First-principles data

Within HSE06, an Al substitutional on Zn in rhombohedral GaZnAsS [#160] is found to have a (+1/0) defect level above the top of the valence band of 1.90 eV and a (+1/0) defect level below the bottom of the conduction band of 0.02 eV.
Within LDA, RbPbBi [P63mc] (remark: doubtful: it includes the strain energy of another functional's geometry) is found to have a formation energy of -0.25 eV atom⁻¹.
trigonal Sr2Ba7 [#162] was studied in r2SCAN, where its magnetic moment equals 0.00 μB/atom.
Within r2SCAN, cubic TlSc3C [#221] is found to have an electronic density of states N(E_F) with SO coupling of 0.07 per eV per atom.
a film of Fm-3m SrS(100) on P-4m2 AlGaAs2(100) [zincblende (110)] was studied in r²SCAN+rVV10, where its work per unit area to separate the interface into two free surfaces equals 0.445 J m⁻², its shortest interfacial contact distance equals 2.33 Å and its interface dipole equals -1.66 eV.
Within HSE06, tetragonal Ni2ZrSi2 [#139] ((110) biaxial strain, ε_∥ = -2.25%, ε_⊥ = 0) is found to have a lowest zone-center optical phonon frequency (negative if imaginary) of 182.8 cm⁻¹.
Within r2SCAN, tetragonal In2Au5Mg [#139] is found to have a ⟨ε_2^inter⟩ (800–2500 nm) of 46.
Within r2SCAN, orthorhombic Zr4ScAs5 [#71] is found to have a resistivity × MFP, worst axis of 18.6 ×10⁻¹⁶ Ω m².
Within r2SCAN, tetragonal YBa2HO3 [#129] is found to have a 5p orbital population per Ba atom (occupied states) of 5.9, a normalized first moment of the occupied Ba 5p projected density of states about the VBM of -11.07 eV, a 4d orbital population per Y atom (occupied states) of 1.4, a normalized first moment of the occupied Y 4d projected density of states about the VBM of -1.71 eV, a 2p orbital population per O atom (occupied states) of 5.2 and a normalized first moment of the occupied O 2p projected density of states about the VBM of -1.16 eV.
Within r²SCAN+U, monoclinic MoTiF6 [#12] is found to have a density of states effective mass for electrons of 9.0 m_e, a 300 K effective density of conduction-band states N_C of 6.7e+20 cm^-3, a splitting between the lowest CB and the next like-spin CB of 0.00 eV, a hole effective mass m_p* of 14 m_e, a hole DOS effective mass of 14 m_e and an effective DOS N_v (T = 300 K) of 1.3e+21 cm^-3.
tetragonal CdSn4Te5 [#87] was studied in r2SCAN, where its lowest zone-center optical phonon frequency (negative if imaginary) equals -28.01 cm⁻¹.
Within r2SCAN, the (001) facet of tetragonal Al8Au4CaSi [#99] (top layer a half layer of Ca, then Si and, on the other side, top layer a half layer of Ca, then Au) is found to have a mean surface energy γ of 1.16 J m⁻² and an average tensile surface stress (τ_11 + τ_22)/2 of 0.0 N/m.
Within HSE06+SOC, electrons in orthorhombic AuYBaTeSe2 [#63] is found to have a peak thermoelectric power factor per relaxation time at 300 K of 6.7 ×10¹⁰ W/(m K² s), a peak thermoelectric power factor per relaxation time at 600 K of 17 ×10¹⁰ W/(m K² s) and a peak thermoelectric power factor per relaxation time at 900 K of 28 ×10¹⁰ W/(m K² s).
CsRbTe [P4/nmm] (+3% biaxial strain in the (001) plane) was studied in r2SCAN (remark: without LO-TO splitting), where its maximum zone-center phonon frequency (no LO-TO splitting) equals 77 cm⁻¹.
Within r2SCAN, orthorhombic Au2Cs5O [#63] is found to have an energy above hull (E_hull) of 70 meV atom⁻¹, a cohesive energy E_c of 2.20 eV atom⁻¹, a density ρ of 4.18 g cm⁻³ and a formation energy per atom including spin-orbit coupling of -0.533 eV atom⁻¹.
A Br substitutional on Te in trigonal BiGeTe3 [#162] (defect formation energy minimized over growth conditions) was studied in r²SCAN+rVV10 with HSE06 band edges, where its formation energy with the Fermi level at midgap equals 0.70 eV.
trigonal TiScSbO6 [#163] was studied in r2SCAN, where its magnitude of the Ti quadrupole coupling constant equals 11.9 MHz, its highest Ti NQR frequency equals 2.55 MHz, its electric field gradient V_zz at Sb equals 3.39 ×10²¹ V/m², its η_Q(Sb) equals 0.00, its magnitude of the Sb quadrupole coupling constant equals 44.5 MHz and its highest Sb NQR frequency equals 13.3 MHz.
hexagonal TaN [#189] (+2.4% shear, axes [1-100] and [11-20]) was studied in HSE06, where its N(E) within ~0.2 eV of E_F equals 0.065 states/eV per atom.
Al4NP2As [Pmm2] (+1% uniaxial strain along [001]) was studied in r²SCAN+D3(BJ)-ATM (remark: doubtful), where its direction-averaged optical dielectric constant equals 7.695 and its orientationally averaged refractive index in the long-wavelength limit equals 2.774.
Within r2SCAN, monoclinic FeCrB [#12] is found to have a volume of 9.4 Å3/atom.
ZnSnAsP [Cc] (at 600 K) was studied in r2SCAN, where its κ_ph ∥ a equals 9.8 W m-1 K-1, its phonon thermal conductivity along b equals 9.1 W m-1 K-1 and its lattice thermal conductivity along the c axis equals 10 W m-1 K-1.
Within SG4, kesterite-type SnZnCu2S4 (-3.6% [110] uniaxial strain, lateral dimensions fixed) is found to have a ΔE vs. the undeformed cell of 10.68 meV atom⁻¹ and a uniaxial normal stress (compression negative) of -4.786 GPa.
Within r2SCAN, the (101) surface of La2TiO5 [Pnma] (ending in O over Ti) is found to have a surface relaxation Δz of the outer O atoms (relative to the slab center, outward positive) of -0.44 Å.
Within r2SCAN, tetragonal Al2MnCr2Mo [#99] is found to have an absorption cross section per particle volume (C_abs/V) for a small sphere immersed in water, 400 to 700 nm of 9.8 μm²/μm³ and an absorption cross section per particle volume (C_abs/V) for a small sphere immersed in water, 700 to 1350 nm of 3.6 μm²/μm³.
Within r2SCAN, monoclinic Al2LaBa3O8 [#13] is found to have an energy above hull (E_hull) of 87 meV atom⁻¹, a cohesive energy E_c of 5.94 eV atom⁻¹ and a density ρ of 5.19 g cm⁻³.
Within r2SCAN, orthorhombic ZrYSi2 [#26] is found to have a 4d orbital population per Y atom (occupied states) of 2.4, a barycentre of the filled part of the Y 4d band referenced to the Fermi energy of -2.34 eV, a 4d orbital population per Zr atom (occupied states) of 3.1, a barycentre of the filled part of the Zr 4d band referenced to the Fermi energy of -1.93 eV, a 3p orbital population per Si atom (occupied states) of 2.9 and a barycentre of the filled part of the Si 3p band referenced to the Fermi energy of -3.36 eV.
Within HSE06, tetragonal Ba2AsH [#129] is found to have a c33 of 91.43 GPa, a c44 of 14.17 GPa, a Poisson's ratio from the Hill-averaged bulk and shear moduli of 0.271, a speed of sound (longitudinal, polycrystalline) of 3.465 km/s, a polycrystalline shear wave velocity of 1.943 km/s and a Debye temperature from elastic constants of 210.4 K.
orthorhombic Pt3Nb2S8 [#55] was studied in r²SCAN shifted to the HSE06 gap, where its calculated onset–gap separation (E_onset − E_gap) equals 0.27 eV, its direct absorption onset at α = 10 μm⁻¹ equals 1.46 eV, its optical absorption coefficient for vertical transitions at a wavelength of 589 nm equals 23 per μm and its photovoltaic efficiency limit of a 0.5 μm film from direct optical transitions equals 23.9 %.
cubic InIrY4 [#216] was studied in r2SCAN, where its 5p orbital population per In atom (occupied states) equals 2.4 and its barycentre of the filled part of the In 5p band referenced to the Fermi energy equals -2.04 eV.
Within r2SCAN, cubic Ru4YCa [#216] is found to have a volume magnetization μ_0M of 0.36 T and a spin polarization P at the Fermi energy of -10 %.
Within r2SCAN, cubic Y2O3 [Ia-3] is found to have a shear modulus of elasticity of 66 GPa and a Young's modulus E of 173 GPa. Experiment gives it a shear modulus of 65 GPa and a Young's modulus of 171.5 GPa.
Within HSE06, tetragonal GaRh2Nb2Sb [#122] is found to have a calculated band gap of 0.90 eV.